Computed values

1. PtNiFe2 (P4/mmm, No. 123): MACE-MPA-0 (machine-learned potential) energy of mixing from FePt and FeNi in the P4/mmm structure -11.77 meV/atom